Hf3CuO (Cmcm) | r2SCAN | DOS at the Fermi level 0.77 per eV per atom
AuTaZr (No. 129) | r2SCAN | DOS at the Fermi level 0.80 per eV per atom
Sr2Ir3AuGa4 (P-4m2) | r2SCAN | DOS at the Fermi level 0.44 per eV per atom
La6SnSe3S2 (C2/m) | r²SCAN+rVV10 | DOS at the Fermi level 0.44 per eV per atom
Sr2Pt5Cu5 (Pmmm) | r2SCAN | DOS at the Fermi level 0.34 per eV per atom
Ir3Co3Ti2 (No. 47) | r2SCAN | DOS at the Fermi level 0.65 per eV per atom
CuPt6Mg5 (No. 71) | r2SCAN | DOS at the Fermi level 0.27 per eV per atom
Ga5Au2Ba (No. 12) | r2SCAN | DOS at the Fermi level 0.28 per eV per atom
RhGe (P21/c) | r2SCAN | DOS at the Fermi level 0.11 per eV per atom
Zn2GaCr3Te8 (R-3m) | r²SCAN+rVV10 | DOS at the Fermi level 0.016 per eV per atom
Sr3AgAl3Ge2 (P-62m) | r2SCAN | DOS at the Fermi level 0.21 per eV per atom
TaNiVS4 (Imma) | r2SCAN | DOS at the Fermi level 0.31 per eV per atom
Hf3CuZn12 (P4/mmm) | r2SCAN | DOS at the Fermi level 0.33 per eV per atom
SnHf3 (No. 194) | r2SCAN | DOS at the Fermi level 0.68 per eV per atom
PdEuP (No. 194) | r2SCAN | DOS at the Fermi level 1.26 per eV per atom
NiNbTe2 (No. 14) | r²SCAN+rVV10 | DOS at the Fermi level 0.44 per eV per atom
Zn3Ag13 (No. 38) | r2SCAN | DOS at the Fermi level 0.26 per eV per atom
Ga2Nb2Zr (No. 127) | r2SCAN | DOS at the Fermi level 0.61 per eV per atom
Pd6Ge2As (P-62m) | r2SCAN | DOS at the Fermi level 0.18 per eV per atom
Ga3MnY3Ge2 (No. 189) | r2SCAN | DOS at the Fermi level 0.43 per eV per atom
V3W2Mo (Cmmm) | r2SCAN | DOS at the Fermi level 0.89 per eV per atom
Cu3La4Sb8 (No. 121) | r²SCAN+rVV10 | DOS at the Fermi level 0.34 per eV per atom
ordered Au3In0.5Ga0.5 (No. 123) | r2SCAN | DOS at the Fermi level 0.31 per eV per atom
Au14PdAs (No. 38) | r2SCAN | DOS at the Fermi level 0.35 per eV per atom